First-principles data

Q: What does DFT (r2SCAN) give for rhombohedral Sc2VCo3 (R-3m)?
A: The plasma energy is 4.3 eV, the root mean square Fermi speed is 0.38 ×10⁶ m/s, the states of both spins at Fermi level is 0.68 per eV per atom, the electron phonon coupling lambda is 0.30, the transport electron phonon coupling is 0.30 and the phonon energy below which half of the transport coupling lies is 25 meV.

Q: What does PBEsol + spin-orbit coupling give for tetragonal BaPdSn3 (I4mm)?
A: The plasma energy is 4.4 eV, the root mean square Fermi speed is 0.75 ×10⁶ m/s, the states of both spins at Fermi level is 0.35 per eV per atom, the electron phonon coupling lambda is 0.33, the transport electron phonon coupling is 0.33 and the phonon energy below which half of the transport coupling lies is 10 meV.

Task: estimate the DFT (r2SCAN) result for BaSi6 (Cmcm).
Answer: plasma energy 4.4 eV, root mean square Fermi speed 0.64 ×10⁶ m/s, states of both spins at Fermi level 0.36 per eV per atom, electron phonon coupling lambda 0.64, transport electron phonon coupling 0.59 and phonon energy below which half of the transport coupling lies 19 meV

Task: estimate the DFT-PBEsol result for Ni8Ir (I4/mmm).
Answer: plasma energy (carriers by spin, majority) 4.3 eV, states at Fermi level (carriers by spin, majority) 0.30 per eV per atom, electron phonon coupling lambda (carriers by spin, majority) 0.11, transport electron phonon coupling (carriers by spin, majority) 0.11, plasma energy (carriers by spin, minority) 2.7 eV and states at Fermi level (carriers by spin, minority) 1.32 per eV per atom

Q: What does DFT (r2SCAN) give for rhombohedral ordered Hf0.5Ti0.5N (R-3m)?
A: The plasma energy is 7.1 eV, the root mean square Fermi speed is 0.72 ×10⁶ m/s, the states of both spins at Fermi level is 0.39 per eV per atom, the electron phonon coupling lambda is 0.79, the transport electron phonon coupling is 1.08 and the phonon energy below which half of the transport coupling lies is 25 meV.

Q: What does DFT (r2SCAN) give for orthorhombic PrNiGa (Pnma)?
A: The plasma energy (a) is 2.8 eV, the plasma energy (b) is 2.9 eV and the plasma energy (c) is 2.7 eV.

Q: What does DFT (r2SCAN) give for Nb7B4C4 (Immm)?
A: The plasma energy is 3.8 eV, the root mean square Fermi speed is 0.57 ×10⁶ m/s, the coupling weighted logarithmic mean phonon energy is 29 meV, the coupling weighted root mean square phonon energy is 41 meV, the lambda times mean square phonon energy is 670 meV² and the phonon energy below which half of lambda lies is 25 meV.

Task: estimate the PBEsol + spin-orbit coupling result for ZrTiSbP (P63mc).
Answer: plasma energy 2.1 eV, root mean square Fermi speed 0.34 ×10⁶ m/s, states of both spins at Fermi level 0.28 per eV per atom, electron phonon coupling lambda 0.13, transport electron phonon coupling 0.15 and phonon energy below which half of the transport coupling lies 26 meV